Computed values

Calculations on the (110) surface of MgC2 (P42/mnm) (11.1 Å film) with HSE06 yield a surface energy of 0.74 J/m².
With r2SCAN, we obtain for the (010) Ti₃BO surface (Pmn2₁) a surface energy of 2.44 J/m².
Calculations on the (100) face of Rb₂TiMo₃O₁₂ (rubidium titanium molybdenum oxide) (C2) with r2SCAN yield a surface energy of 0.12 J/m².
With r2SCAN, we obtain for the (101) RuLaSiN surface (P4/nmm) a surface energy of 0.14 J/m².
Calculations on the (112) intermetallic ScFeRh₂ surface (P4/mmm) with r2SCAN yield a surface energy of 2.10 J/m².
Calculations on the (111) face of CsGaF₃ (cesium gallium fluoride) (Fm-3m) with r2SCAN+rVV10 yield a surface energy of 0.25 J/m².
Calculations on the (100) SnGeTe₂ surface (Pnma) (half a layer of Te termination above Ge, Sn, half a layer of Te, 2 Te, Sn, Ge, Ge, Sn, 2 Te and 2 Te) with r2SCAN+rVV10 yield a surface energy of 0.34 J/m².
Calculations on the (102) intermetallic RuPt₅ surface (P4/mmm) with r2SCAN yield a surface energy of 1.98 J/m².
Calculations on the (001) face of Ca₅Cu₆O₁₂ (calcium copper oxide) (P2/c) (half a layer of Cu termination above O and Ca) with r2SCAN yield a surface energy of 1.34 J/m².
With PBEsol, we obtain for the (11-20) La₂SbSe surface (R-3m) (8.9-Å-thick slab) a surface energy of 1.00 J/m².
Calculations on the (111) face of CsFeSe₂ (cesium iron selenide) (C2/c) with r2SCAN yield a surface energy of 0.28 J/m².
With r2SCAN, we obtain for the (11-20) face of LaAgTi₂O₆ (lanthanum silver titanium oxide) (R3) a surface energy of 1.12 J/m².
Calculations on the (001) Cu₂PbSe₂S surface (Cmc2₁) with r2SCAN yield a surface energy of 0.23 J/m².
Calculations on the (120) CdCu₂SiSe₃S surface (Pmn2₁) with r2SCAN yield a surface energy of 0.24 J/m².
Calculations on the (11-20) surface of BaPdWO6 (P312) (ending in O over O) with r2SCAN yield a surface energy of 1.02 J/m².
Calculations on the (100) surface of PtHg4 (Im-3m) (ending in half a plane of Pt over 4 Hg) with r2SCAN yield a surface energy of 0.84 J/m².